Computed values

r²SCAN predicts that L12 Cu<sub>3</sub>Au has a cell volume V (4 atoms) of 52.26 Å³.
r2SCAN+D3(BJ) predicts that HfSnS<sub>4</sub> (hafnium tin sulfide) (P3m1, No. 156) has a cell volume V (Z = 1) of 136.4 Å³ and a volume per atom of 22.73 Å³.
r2SCAN+rVV10 gives PtHgSeS (P2<sub>1</sub>, No. 4) a cell volume V (8 atoms) of 173.8 Å³ and a volume per atom of 21.73 Å³.
SevenNet-l3i5+D3(BJ) (machine-learned potential) predicts that ordered Ge<sub>0.25</sub>Si<sub>0.75</sub>O<sub>2</sub> (P2/m, No. 10) has a cell volume V of 99.07 Å³ and a number of atoms in the cell of 12.
GGA-PBEsol gives MgCdGe2O4 (Pmm2) a cell volume V of 116.3 Å³ and a number of atoms in the cell of 8.
r²SCAN predicts that Na<sub>2</sub>CuFe<sub>3</sub>O<sub>8</sub> (sodium copper iron oxide) (C2/m, No. 12) has a cell volume V of 318.9 Å³ and a number of formula units Z of 2.
r²SCAN predicts that CdPbAs<sub>2</sub>O<sub>7</sub> (P-1, No. 2) has a cell volume V of 306.9 Å³ and a number of atoms in the cell of 22.
r²SCAN predicts that intermetallic Pt<sub>5</sub>Cu (C2/m, No. 12) has a cell volume V (12 atoms) of 177.0 Å³ and a volume per atom of 14.75 Å³.
PET-OMAD-S (machine-learned potential) predicts that intermetallic Mg<sub>2</sub>Sc<sub>2</sub>Ti (I4/mmm, No. 139) (remark: doubtful: it relaxed to a cell whose proportions differ from the given one's by over 8%) has a cell volume V (10 atoms) of 215.2 Å³.
r2SCAN+rVV10 predicts that AcBO<sub>3</sub> (R3m, No. 160) has a cell volume V (hexagonal axes, 15 atoms) of 194.4 Å³.
PET-OMat-S (machine-learned potential) predicts that Sb<sub>3</sub>As (R-3m, No. 166) has a cell volume V (hexagonal axes) of 715.3 Å³ and a number of atoms in the cell of 24.
rev-vdW-DF2 predicts that ZnAs<sub>2</sub>Cl<sub>2</sub> (R-3m, No. 166) has a cell volume V (hexagonal axes) of 358.1 Å³, a number of formula units Z of 3 and a volume per atom of 23.87 Å³.
GGA-PBE predicts that In<sub>2</sub>CS (R3m, No. 160) has a cell volume V (hexagonal axes) of 256.8 Å³ and a number of formula units Z of 3.
GGA-PBEsol gives Co4As4SeS3 (R3) a cell volume V (hexagonal axes, 36 atoms) of 511.1 Å³.
r2SCAN+rVV10 gives TiSnF<sub>6</sub> (titanium tin fluoride) (P-1, No. 2) a cell volume V (Z = 2) of 221.9 Å³.
GGA-PBEsol predicts that intermetallic NbNi<sub>2</sub> (I4/mmm, No. 139) has a cell volume V (Z = 2) of 76.86 Å³ and a volume per atom of 12.81 Å³.
r²SCAN predicts that K<sub>2</sub>HfF<sub>6</sub> (potassium hafnium fluoride) (P-3m1, No. 164) has a cell volume V (Z = 1) of 140.4 Å³.
HSE predicts that RhLaAsF (P4/nmm, No. 129) has a cell volume V (8 atoms) of 140.5 Å³.
HSE predicts that NaAgGa2Se4 (I-42m) has a cell volume V of 413.2 Å³ and a number of formula units Z of 2.
optB88-vdW predicts that Y2ScGa6 (P6/mmm) has a cell volume V (Z = 1) of 183.6 Å³ and a volume per atom of 20.41 Å³.
HSE gives Sn<sub>10</sub>RhGe<sub>4</sub>SbO<sub>32</sub> (Cm, No. 8) a cell volume V (Z = 2) of 1076 Å³ and a volume per atom of 11.21 Å³.
GGA-PBEsol predicts that Tl (Cmcm, No. 63) has a cell volume V of 114.4 Å³ and a number of atoms in the cell of 4.
r2SCAN+rVV10 predicts that Cd<sub>14</sub>TiTe<sub>16</sub> (cadmium titanium telluride) (P-42m, No. 111) has a cell volume V (31 atoms) of 1078 Å³.
r²SCAN gives CsCNSe (Pnma, No. 62) a cell volume V of 453.2 Å³ and a number of atoms in the cell of 16.